Computed values

[AMSET without the carriers' screening of phonons (r2SCAN's bands fitted to HSE06's, with spin-orbit coupling)] Ba6 N2 Se3 [R-3c, #167], temperature: 600, bands: hse06, carriers: holes, doping: 19: AMSET thermopower at 600 K for 10¹⁹ cm⁻³ hole doping = 550 μV K⁻¹, maximum p-type power factor at 600 K from AMSET = 2.2 μW/(cm K²), maximum p-type power factor along the best axis at 600 K from AMSET = 4.0 μW/(cm K²), ratio of the maximum p-type power factor along the best axis to the worst-axis power factor at the same carrier concentration (AMSET, 600 K) = 3.0, figure of merit zT at 600 K and optimal hole doping, using an assumed value of κ_l = 0.13